When Fr2KScBr6 [Fm-3m] is calculated with r2SCAN+rVV10, the volume of the conventional unit cell (40 atoms) is 1485 Å³.

When orthorhombic vanadium(III) oxyfluoride [Pnma] is calculated with MACE-MPA-0 (machine-learned potential), the volume of the conventional unit cell (12 atoms) is 123.2 Å³.

We ran LDA on Ge4SnS3Te2 [I4mm] and found that its volume of the conventional unit cell is 455.3 Å³ and its number of atoms in the cell is 20.

We ran LDA on hexagonal Mo1 S8 V2 W1 [P-6m2] (remark: doubtful) and found that its volume of the conventional unit cell is 195.5 Å³ and its number of formula units Z is 1.